Simulation summary

La6Rh4Ag (space group Cmcm) by r2SCAN => Fermi-level DOS projected onto La 5d orbitals (per eV per La atom) 0.62, Fermi-level DOS projected onto La 4f orbitals (per eV per La atom) 0.060, Fermi-level DOS projected onto Rh 4d orbitals (per eV per Rh atom) 0.11, Fermi-level DOS projected onto Ag 4d orbitals (per eV per Ag atom) 0.027
BiMg2CaN (space group P4/mmm, No. 123) by r2SCAN => Fermi-level DOS projected onto Ca 3d orbitals (per eV per Ca atom) 0.00, Fermi-level DOS projected onto Bi 6s orbitals (per eV per Bi atom) 0.00, Fermi-level DOS projected onto Bi 6p orbitals (per eV per Bi atom) 0.004, Fermi-level DOS projected onto N 2p orbitals (per eV per N atom) 0.001
V2NiRh (space group I4/mmm) by r2SCAN => Fermi-level DOS projected onto V 3d orbitals (per eV per V atom) 1.25, Fermi-level DOS projected onto Ni 3d orbitals (per eV per Ni atom) 0.36, Fermi-level DOS projected onto Rh 4d orbitals (per eV per Rh atom) 0.38
Co2NiRh (space group Pmma) by r2SCAN => Fermi-level DOS projected onto Co 3d orbitals (per eV per Co atom) 0.80, Fermi-level DOS projected onto Ni 3d orbitals (per eV per Ni atom) 0.94, Fermi-level DOS projected onto Rh 4d orbitals (per eV per Rh atom) 0.85
In3Ho (space group Pm-3m, No. 221) by r2SCAN => Fermi-level DOS projected onto Ho 5d orbitals (per eV per Ho atom) 0.55, Fermi-level DOS projected onto In 5s orbitals (per eV per In atom) 0.14, Fermi-level DOS projected onto In 5p orbitals (per eV per In atom) 0.28
BaZn2Ga (space group R-3m) by r2SCAN => Fermi-level DOS projected onto Ba 5d orbitals (per eV per Ba atom) 1.46, Fermi-level DOS projected onto Zn 3d orbitals (per eV per Zn atom) 0.011, Fermi-level DOS projected onto Ga 4s orbitals (per eV per Ga atom) 0.047, Fermi-level DOS projected onto Ga 4p orbitals (per eV per Ga atom) 0.50
Au2PtIrLa4 (space group P2/m, No. 10) by r2SCAN => Fermi-level DOS projected onto La 5d orbitals (per eV per La atom) 0.58, Fermi-level DOS projected onto La 4f orbitals (per eV per La atom) 0.078, Fermi-level DOS projected onto Ir 5d orbitals (per eV per Ir atom) 0.085, Fermi-level DOS projected onto Pt 5d orbitals (per eV per Pt atom) 0.056, Fermi-level DOS projected onto Au 5d orbitals (per eV per Au atom) 0.028
Rh12CoFe3 (space group P4/mmm, No. 123) by r2SCAN => Fermi-level DOS projected onto Fe 3d orbitals (per eV per Fe atom) 0.43, Fermi-level DOS projected onto Co 3d orbitals (per eV per Co atom) 0.64, Fermi-level DOS projected onto Rh 4d orbitals (per eV per Rh atom) 0.78